Ti4NiPd (P4/mmm) by DFT-r2SCAN => mean Bader charge (Ni) -1.45 e, mean Bader charge (Pd) -1.43 e
Y2Hf2N3 (C2/m), neutral Y vacancy, 35-atom cell by DFT-HSE06 => density of states within about 0.4 eV of the Fermi level 0.296 states/eV per atom
Mo2MgSi2 (#127) by DFT-r2SCAN (remark: metallic, and in good metals electrons carry most of the heat) => bulk over shear modulus 1.51, longitudinal sound speed 7.48 km/s, transverse sound speed 4.44 km/s, mean sound speed 4.92 km/s, Debye temperature 600 K, minimum lattice thermal conductivity 1.5 W/(m K)
ZnAu4Y2Si3 (#115) by DFT-r2SCAN => volume 19 Å³/atom
AlPtMgLa (#36) by DFT-r2SCAN => plasma frequency 3.12 eV, rms Fermi velocity 4.52 ×10⁵ m/s, resistivity times mean free path 23.9 ×10⁻¹⁶ Ω m², lowest plasma frequency 2.88 eV, highest plasma frequency 3.25 eV, resistivity times mean free path along best axis 22.2 ×10⁻¹⁶ Ω m²
Rh3Nb2Mn (#123) by SevenNet-l3i5 (machine-learned potential) (remark: not the ground state; doubtful: it relaxed to a cell whose proportions differ from the given one's by over 8%) => lowest optical phonon at the zone centre (negative if imaginary) 59.26 cm⁻¹
Pt2EuSi2 (#139), 151Eu Mössbauer spectrum by DFT-r2SCAN => isomer shift against EuF3 (Eu) -7.6 mm/s, quadrupole coupling (Eu) -5.06 mm/s, field gradient Vzz (Eu) -4.03 ×10²¹ V/m², field gradient's asymmetry (Eu) 0.00
Ta4FeCoO12 (#65), at 300 K by r²SCAN+U => lattice thermal conductivity 6.1 W/(m K), isotopically pure lattice thermal conductivity 6.1 W/(m K), lattice thermal conductivity in 100 nm grains 4.3 W/(m K), lattice thermal diffusivity 2.2 mm²/s, isochoric heat capacity 2.74 MJ/(m³ K), heat capacity weighted anharmonic linewidth percent of frequency 3.2
B1 magnesium selenide, V_Se center by DD-RSH-CAM (remark: further charges may be stable) => transition level above valence band (+2/+1) 2.21 eV, transition level below conduction band (+2/+1) 0.88 eV, transition level above valence band (+1/0) 2.48 eV, transition level below conduction band (+1/0) 0.61 eV
NdSeS (P21/c) by DFT-r2SCAN => formation energy -2.0 eV/atom
Au2BaGe2 (#139) by DFT (LDA) => density of states within about 0.2 eV of the Fermi level 0.364 states/eV per atom
Bi2ZnO4 (C2/m) by r²SCAN+SOC => undoped carriers of each sign (900 K) 7.3e+14 per cm³
Ni2Ta3 (#139) by HISS => volume 15 Å³/atom
hafnium(IV) sulfide (#62) by HISS => calculated band gap 1.8 eV [lab value: HfS2 (P-3m1): band gap 1.9 eV]
Hf2KCs3O6 (#193) by DFT-r2SCAN => shear modulus 30 GPa, Young's modulus 81 GPa
FeSbAs (#31) by DFT-r2SCAN => density 7.57 g/cm³, energy above competing phases 64 meV/atom, states at Fermi level 0.25 per eV per atom
CoSr2O3Cl (#11) by r²SCAN+U (remark: has imaginary modes) => most imaginary phonon frequency -233 cm-1, highest phonon frequency 662 cm-1, highest longitudinal phonon frequency at gamma 645 cm-1
FeV3 (#123) by DFT-r2SCAN => reflectance (450 nm) 55 %, reflectance (550 nm) 55 %, reflectance (633 nm) 59 %, reflectance (650 nm) 60 %
bismuth sulphide (#12) by r²SCAN+SOC (remark: The undoped crystal's own electrons and holes change the coefficient by 10 μV/K or more up to 10¹⁹ per cm³ at 600 K and up to 10²⁰ at 900 K, and the second set's often at heavier doping and lower temperature too. Those values, of which some even have their sign reversed, hang on the gap, and on giving electrons and holes the same relaxation time. r2SCAN usually makes a gap too narrow. HSE06 gives these bands a gap of 0.62 eV) => undoped Seebeck coefficient with scattering by density of states (300 K) -664 μV/K, undoped Seebeck coefficient with scattering by density of states (600 K) -349 μV/K, undoped Seebeck coefficient with scattering by density of states (900 K) -243 μV/K
BiAgZr6 (#69) by DFT-r2SCAN => elastic constant (C44) 61.7 GPa, elastic constant (C55) 42.1 GPa, elastic constant (C66) 54.1 GPa
SrPdP (I41md), -1.5% uniaxial strain along [100], other dimensions held by HSE12 => density of states within about 0.2 eV of the Fermi level 0.310 states/eV per atom, energy relative to the unstrained cell 1.947 meV/atom, uniaxial stress, positive in tension -1.917 GPa
Cu2ErMg (#225) by PBEsol+U+SOC (remark: not the ground state) => density of states within about 0.2 eV of the Fermi level 0.718 states/eV per atom, largest spin moment on one atom 2.901 μB, largest orbital moment on one atom, in size 4.451 μB
ZnFeGeO4 (P4122) by r²SCAN+U => energy above hull 28 meV/atom, density 5.75 g/cm³
Ga2AuAgS4 (#82) by DFT-r2SCAN => energy above hull 53 meV/atom, cohesive energy 3.51 eV/atom, density 5.57 g/cm³, formation energy with spin-orbit coupling -0.533 eV/atom